Ca3La7Ce3N13 (R3) (temperature: 600, bands: hse06, carriers: electrons, doping: 19) was studied in AMSET without the carriers' screening of phonons (r²SCAN's bands fitted to HSE06's, with spin-orbit coupling), where its Seebeck coefficient with 10¹⁹ electrons per cm³ at 600 K by AMSET equals -415 μV/K, its peak power factor with electrons at 600 K by AMSET equals 17.7 μW/(cm K²), its peak power factor with electrons at 600 K by AMSET along the best axis equals 18.3 μW/(cm K²), its ratio of the best axis's peak power factor with electrons at 600 K by AMSET to the worst axis's at that doping equals 1.1 and its peak figure of merit with electrons at 600 K for an assumed lattice equals 0.68.
In2AlSb3 (I-4m2) was studied in AMSET without the carriers' screening of phonons (r²SCAN's bands fitted to HSE06's, with spin-orbit coupling), where its Seebeck coefficient with 10¹⁹ electrons per cm³ at 600 K by AMSET equals -116 μV/K, its rate at which polar phonons scatter electrons in the pure crystal at 600 K equals 9.8 per ps and its share of polar phonons in the pure crystal's scattering of electrons at 600 K equals 89 %.
Na2AuAs (Cmcm) (temperature: 600, bands: hse06, carriers: electrons, doping: 19) was studied in AMSET without the carriers' screening of phonons (r²SCAN's bands fitted to HSE06's, with spin-orbit coupling), where its Seebeck coefficient with 10¹⁹ electrons per cm³ at 600 K by AMSET equals -290 μV/K, its peak power factor with electrons at 600 K by AMSET equals 20.2 μW/(cm K²), its peak power factor with electrons at 600 K by AMSET along the best axis equals 48.2 μW/(cm K²), its ratio of the best axis's peak power factor with electrons at 600 K by AMSET to the worst axis's at that doping equals 8.0 and its peak figure of merit with electrons at 600 K for an assumed lattice equals 0.74.